{"compound": "Sr5Ta4O15", "space_group": "P-3c1", "system": "hole-type charge carriers", "method": "HSE06 + spin-orbit coupling", "remark": "The holes are so heavy that they may hop rather than move in bands, which the calculation assumes", "Seebeck coefficient at 600 K (doping 1e+18 per cm³) [μV/K]": 851, "Seebeck coefficient at 600 K (doping 1e+19 per cm³) [μV/K]": 653, "Seebeck coefficient at 600 K (doping 1e+20 per cm³) [μV/K]": 454, "Seebeck coefficient at 600 K (doping 1e+21 per cm³) [μV/K]": 255}